Simulation summary

1. monoclinic Na10Ba2O7 (Cm): DFT (PBEsol) cell volume 624.7 Å³, number of atoms in the cell 38, volume per atom 16.44 Å³
2. LaCu3Sb2 (P-3m1): PET-OMat-S (machine-learned potential) volume of the unit cell 122.6 Å³, number of atoms in the cell 6
3. K3Na3Lu8O15 (C2/m): r²SCANh conventional cell volume 1652 Å³, number of atoms in the cell 116, volume per atom 14.24 Å³
4. triclinic MnSn3 (P-1): DFT (r2SCAN) conventional cell volume 193.5 Å³, number of atoms in the cell 8, volume per atom 24.19 Å³
5. orthorhombic HfGeTe4 (Cmc2_1): PET-OMAD-S (machine-learned potential) volume of the conventional unit cell 680.0 Å³, number of atoms in the cell 24, volume per atom 28.33 Å³
6. nickeline (NiAs) (P63/mmc): SevenNet-0 (machine-learned potential) cell volume (4 atoms) 57.77 Å³
7. MgCu2-type ScNi2: optB86b-vdW unit cell volume (Z = 8) 322.1 Å³, volume per atom 13.42 Å³
8. trigonal HfSn3S3Se5 (P3m1): HSE06+D3(BJ) volume of the unit cell 280.5 Å³, number of atoms in the cell 12
9. trigonal Ta9Ir8AuGa2Ge7 (P3m1): DFT (r2SCAN) volume of the conventional unit cell (27 atoms) 485.7 Å³
10. tetragonal Mg2ZrO3 (I-4m2): DFT (r2SCAN) cell volume V (144 atoms) 1557 Å³
11. La10Mg5Ga2Ge3O29 (P1): r²SCANh cell volume 588.0 Å³, number of formula units Z 1
12. Sn2GeCSi8 (Cm): DFT (PBEsol) volume of the conventional unit cell (24 atoms) 521.2 Å³, volume per atom 21.72 Å³
13. cubic TcTeS (F-43m): DFT (r2SCAN) cell volume V (Z = 16) 1041 Å³, volume per atom 21.68 Å³
14. tetragonal Th2SnO5 (P4/nmm): hybrid DFT (HSE06) cell volume (Z = 2) 249.1 Å³, volume per atom 15.57 Å³
15. orthorhombic PbSbNO2 (Ima2): DFT (r2SCAN) volume of the unit cell 268.2 Å³, number of formula units Z 4, volume per atom 13.41 Å³
16. tetragonal LiMg2RhF8 (P-42_1m): DFT (r2SCAN) unit cell volume 264.5 Å³, number of formula units Z 2